Computed values

1. AuTl2 [I4/mcm]: r2SCAN elastic constant C11 52.2 GPa, elastic constant C12 41.5 GPa, elastic constant C13 37.6 GPa, elastic constant C33 77.8 GPa, elastic constant C44 6.1 GPa, elastic constant C66 6.8 GPa
2. V3ICl7 [P3m1]: r2SCAN+U+rVV10 exfoliation energy 11.0 meV/Å², exfoliation energy 45 meV per atom, exfoliation energy from a more stable stacking 11.7 meV/Å², vacuum level shift ΔE_vac across the layer 0.32 eV, geometric thickness of one layer (without vdW radii) 3.30 Å
3. PuSr2Rb3O6 [C2/m]: r2SCAN distance to the convex hull 0.0 meV per atom, atomisation energy per atom 4.73 eV/atom, ρ_calc 5.75 g/cm^3
4. F-43m GaAs(100) on a F-43m CuBr(100) substrate, fit 2: r2SCAN+rVV10 with HSE06 band edges (remark: not checked against measurements) valence band offset E_v(GaAs) − E_v(CuBr) 0.11 eV, conduction band offset E_c(GaAs) − E_c(CuBr) -0.77 eV [experiment: the interface of GaAs with CuBr: valence band offset = 0.85 eV (in size, photoemission), conduction band offset = 0.74 eV (in size, photoemission)]
5. marcasite-type ruthenium diphosphide(101) surface [Pnnm], P-terminated, with Ru beneath: r2SCAN specific surface energy 1.63 J m-2
6. Bi2CaO6 [P-31m], CB electrons: HSE06 + SOC Seebeck coefficient at 600 K and a carrier concentration of 1e+18 cm⁻³ -462 μV K⁻¹, Seebeck coefficient at 600 K and a carrier concentration of 1e+19 cm⁻³ -268 μV K⁻¹, Seebeck coefficient at 600 K and a carrier concentration of 1e+20 cm⁻³ -104 μV K⁻¹
7. ZrHf3N [Immm]: r2SCAN plasma frequency ω_p 3.25 eV, v_F,rms 2.84 ×10⁵ m/s, ρ_0λ product 14.4 ×10⁻¹⁶ Ω m², lowest plasma frequency ω_p 3.18 eV, largest principal plasma frequency 3.34 eV, product of resistivity and electron mean free path along the most favourable axis 13.9 ×10⁻¹⁶ Ω m²
8. Ag5PdY6 [Cmmm]: r2SCAN calculated band gap E_g 0.00 eV
9. Bi2Pb2Te5(10-11) surface [P-3m1], terminated by a half layer of Te, with Te and Te beneath: r2SCAN+rVV10 surface relaxation Δz of the outer Te atoms (relative to the slab center, outward positive) -0.01 Å
10. Co2WHfSi2 [P-4m2]: r2SCAN cell volume per atom 14.7 Å³/atom
11. CaSrI4 [P2/m], bromine on the iodine site (next to 1 Ca and 2 Sr), 1 in 16: r2SCAN+D3(BJ) a-axis length 6.992 Å, cell parameter along the b axis 4.594 Å, cell parameter along the c axis 7.987 Å, average distance from the dopant site to its 3 nearest neighbors 3.009 Å, volume change per atom -0.849 %
12. cesium hexachlorogermanate [Fm-3m], sulfur on the chlorine site, in the growth that favours it most: r2SCAN+rVV10 with HSE06 band edges defect formation energy E^f for a mid-gap Fermi level 1.41 eV